First-principles data

C₂Ge₂Sc₃Zr (space group P3m1, trigonal)
functional: r²SCAN
elastic constant (C11): 230 GPa
elastic constant (C12): 66.6 GPa
elastic constant (C13): 61.6 GPa
elastic constant (C33): 240 GPa
elastic constant (C44): 81.4 GPa
elastic constant (C14): -4.5 GPa

C₂₂H₂₂Cl₂S₂ (space group P-1, triclinic)
functional: r²SCAN+rVV10
elastic constant (C24): 1.3 GPa
elastic constant (C25): 1.9 GPa
elastic constant (C26): -3.1 GPa
elastic constant (C34): 2.3 GPa
elastic constant (C35): 2.2 GPa
elastic constant (C36): -2.5 GPa

O₆SrTa₂ (space group P4/mmm, tetragonal)
functional: r²SCAN
elastic constant (C11): 455 GPa
elastic constant (C12): 67.5 GPa
elastic constant (C13): 118 GPa
elastic constant (C33): 437 GPa
elastic constant (C44): 60.5 GPa
elastic constant (C66): 93.1 GPa

AuGe₂SiSr₂ (space group Fmmm, orthorhombic)
functional: r²SCAN
elastic constant (C11): 160 GPa
elastic constant (C12): 21.3 GPa
elastic constant (C13): 47.0 GPa
elastic constant (C22): 95.5 GPa
elastic constant (C23): 18.3 GPa
elastic constant (C33): 163 GPa

BNRuY (space group P4/nmm, tetragonal)
functional: r²SCAN
elastic constant (C11): 298 GPa
elastic constant (C12): 170 GPa
elastic constant (C13): 140 GPa
elastic constant (C33): 401 GPa
elastic constant (C44): 98.7 GPa
elastic constant (C66): 87.4 GPa

Fe23O25 (space group P-1)
functional: r²SCAN+U
elastic constant (C45): 1.9 GPa
elastic constant (C46): 0.5 GPa
elastic constant (C56): 5.0 GPa

AlMoSc (space group Imma, orthorhombic)
functional: r²SCAN
elastic constant (C44): 89.5 GPa
elastic constant (C55): 74.8 GPa
elastic constant (C66): 55.5 GPa

monazite-type LaO₄V
functional: r²SCAN
elastic constant (C44): 40.4 GPa
elastic constant (C55): 27.5 GPa
elastic constant (C66): 34.9 GPa
elastic constant (C15): 1.6 GPa
elastic constant (C25): -10.6 GPa
elastic constant (C35): -0.2 GPa

ScSiZn (space group Pnma, orthorhombic)
functional: r²SCAN
elastic constant (C11): 184 GPa
elastic constant (C12): 63.0 GPa
elastic constant (C13): 54.1 GPa
elastic constant (C22): 195 GPa
elastic constant (C23): 80.5 GPa
elastic constant (C33): 152 GPa

B₁₂H₁₂Ni (space group C2/c, monoclinic)
functional: r²SCAN+rVV10
remark: elastically unstable
elastic constant (C46): -4.2 GPa

Ag₃Al₅ (space group Cm, monoclinic)
functional: r²SCAN
elastic constant (C46): -5.5 GPa

Si₃Zr₅ (space group I4/mcm, tetragonal)
functional: r²SCAN
elastic constant (C11): 260 GPa
elastic constant (C12): 97.8 GPa
elastic constant (C13): 69.4 GPa
elastic constant (C33): 211 GPa
elastic constant (C44): 34.6 GPa
elastic constant (C66): 102 GPa